First-principles data

Within HSE, orthorhombic Mg$_{2}$CdSe$_{2}$Te in Cmc2$_{1}$ is found to have a unit cell volume of 701.6 Å³ and a number of formula units Z of 4.